DFT results

AgCu2In4 in R-3m was studied in GGA-PBEsol (remark: without LO-TO splitting), where its highest-frequency Γ mode without LO–TO splitting equals 196 1/cm. Hf3Zr2Bi2 in C2/m was studied in r²SCAN, where its C44 equals 64.4 GPa, its C55 equals 44.6 GPa, its C66 equals 76.3 GPa, its C15 equals 16.9 GPa, its C25 equals 7.3 GPa and its C35 equals -8.3 GPa. Within DD-r²SCANH, C12H10Cl2ZnN2O4 in P-1 is found to have a calculated direct gap Eg,dir of 5.652 eV. Within r²SCAN, Ni5As4 in C2/m is found to have an average Bader volume of Ni of 11.1 Å^3 and an average Bader volume of As of 18.6 Å^3. Within LDA, Fe3Si in Fm-3m is found to have a density of states N(E) averaged over approximately EF ± 0.2 eV of 1.016 states/eV per atom, an average Fermi velocity of 1.953 10⁵ m/s, a degree of spin polarisation around EF of 12.47 % and a highest spin magnetic moment among all atomic sites of 2.455 μ_B. When it is measured, the ordered moment is 2.3 μB (DO3, for Fe, B site, neutron diffraction). Within HSE06 with spin–orbit coupling, BiAs2S4 in P1 is found to have an intrinsic electrical conductivity divided by the relaxation time at 900 K of 0.0016 ×10¹⁸ per Ω m s. Within optPBE-vdW, the (110) surface of TaMn in Pm-3m (8.6 Å film) is found to have a density of states N(E) averaged over approximately EF ± 0.2 eV of 0.817 states/eV per atom, a degree of spin polarisation around EF of -24.66 % and a highest spin magnetic moment among all atomic sites of 1.491 μ_B. Mg3CdBr8 in R-3m was studied in r²SCAN+rVV10, where its E_exfol equals 11.7 meV/Å², its exfoliation energy E_exf equals 50 meV atom⁻¹, its IE (monolayer) equals 7.57 eV and its electron affinity EEA of the free-standing monolayer equals 3.35 eV. Within RS-DDH, BaCdS2 in R-3m is found to have a calculated Eg of 3.9 eV. Within r²SCAN+rVV10, RbBiS2 in R3m is found to have an energy offset between the first and second valence bands of 0.64 eV. RbScGeBr5Cl in P1 was studied in GGA-PBEsol, where its mean high-frequency relative permittivity equals 3.707 and its polarization-averaged long-wavelength refractive index equals 1.925. Within r²SCAN+rVV10, the (0001) surface of LiBaSb in P63/mmc (ending in half a plane of Ba over LiSb, from the bulk band edges) (remark: The ionisation energy lies outside the usual range, so it may be wrong) is found to have a valence band maximum below the vacuum level of 1.7 eV. Within r²SCAN, NaCd2AlO4 in I-42m is found to have an electric field gradient Vzz at Na of 1.76 ×10²¹ V/m², a Na quadrupolar asymmetry parameter ηQ of 0.00, a modulus of the sodium nuclear quadrupole coupling e²Qq/h of 4.43 MHz, a maximum sodium nuclear quadrupole resonance (NQR) frequency of 2.21 MHz, an electric field gradient Vzz at Cd of 3.51 ×10²¹ V/m² and a Cd quadrupolar asymmetry parameter ηQ of 0.00. Within r²SCAN, glassy Si0.8Ta0.2O1.8N0.2 (remark: a learned potential made the glass) is found to have an energy of formation per atom of -2.688 eV/atom. Holes in Sr2Sb2O7 in Imma was studied in HSE06 with spin–orbit coupling, where its Seebeck coefficient (1e+18 cm⁻³ doping, 300 K) equals 654 uV/K, its Seebeck coefficient (1e+19 cm⁻³ doping, 300 K) equals 456 uV/K, its Seebeck coefficient (1e+20 cm⁻³ doping, 300 K) equals 263 uV/K and its Seebeck coefficient (1e+21 cm⁻³ doping, 300 K) equals 93 uV/K. Sr2Pt3 in Cmce was studied in r²SCAN, where its DOS at the Fermi level (SOC included) equals 0.27 per eV per atom.